formula; symmetry; method; result
F5V2; C2/c; r2SCAN+U+rVV10; "spin polarisation of a current along its best direction 0.0 %; largest altermagnetic splitting 0.00 eV; mean altermagnetic splitting 0.000 eV; lead of the best altermagnetic order over the best other -66.5 meV per magnetic atom"
BaCrF4; I4/mcm; r2SCAN+U; "spin polarisation of a current along its best direction 0.0 %; largest altermagnetic splitting 0.00 eV; mean altermagnetic splitting 0.000 eV; lead of the best altermagnetic order over the best other -0.4 meV per magnetic atom"
NaVO(PO4); Cc; r2SCAN; "spin polarisation of a current along its best direction 0.0 %; largest altermagnetic splitting 0.00 eV; mean altermagnetic splitting 0.000 eV; lead of the best altermagnetic order over the best other -4.8 meV per magnetic atom"
HMn2P2Rb; Cmcm; r2SCAN; "spin polarisation of a current along its best direction 0.0 %; largest altermagnetic splitting 0.00 eV; mean altermagnetic splitting 0.000 eV; lead of the best altermagnetic order over the best other -167.8 meV per magnetic atom"
ClF2Mn; I4/mcm; r2SCAN+U+rVV10; "spin polarisation of a current along its best direction 0.0 %; largest altermagnetic splitting 0.00 eV; mean altermagnetic splitting 0.000 eV; lead of the best altermagnetic order over the best other -223.7 meV per magnetic atom"
Mo2O3; R-3c; r2SCAN+U; "spin polarisation of a current along its best direction 0.0 %; largest altermagnetic splitting 0.00 eV; mean altermagnetic splitting 0.000 eV; lead of the best altermagnetic order over the best other -195.2 meV per magnetic atom"
BaCl6Ru; R-3m; r2SCAN+rVV10; "spin polarisation of a current along its best direction 0.0 %; largest altermagnetic splitting 0.00 eV; mean altermagnetic splitting 0.000 eV"
CCuO5Sr2; P-421m; r2SCAN; "spin polarisation of a current along its best direction 0.0 %; largest altermagnetic splitting 0.00 eV; mean altermagnetic splitting 0.000 eV; lead of the best altermagnetic order over the best other -0.4 meV per magnetic atom"